DFT results

Formula  Symmetry  Method  L* (CIELAB colour)  Redness (a*)  b* value  Chroma in the CIE L*a*b* colour space
HfZr3Cu2  P4/mmm  r²SCAN  80  -1  9  9
ordered CaRuSn0.5Si0.5  P4mm, tetragonal  r²SCAN  72  2  6  6
Sr2Mg6Si3  P-62m  r²SCAN  76  -4  -2  5
ordered Sc3SbTe1.5Se0.5  C2/m, monoclinic  r²SCAN  63  0.00  -1  1
Ca2PdPtGe4  Amm2  r²SCAN  73  -1  0.00  1
Zr2AuZn  P4/mmm  r²SCAN  76  2  2  3
ScGaAl  Immm, orthorhombic  r²SCAN  76  6  -3  7
La2MgAl2  P4/mbm, tetragonal  r²SCAN  81  -1  -1  1
Nb3V3Rh2  Pmm2, orthorhombic  r²SCAN  86  -1  5  5
Ca5Ir2Bi  I4/mcm, tetragonal  r²SCAN  66  4  -6  7
LaPdPt  Cmcm  r²SCAN  74  2  -2  3
CaNi4In  F-43m, cubic  r²SCAN  83  1  17  17
Zr2PdGa  P4/mmm, tetragonal  r²SCAN  79  2  15  15
Hf2V3Mo  R-3m, rhombohedral  r²SCAN  84  -3  1  3
Ni5RuGa6  Cmmm, orthorhombic  r²SCAN  73  4  4  6
Sr2CaCu2  P4/mbm, tetragonal  r²SCAN  82  1  6  6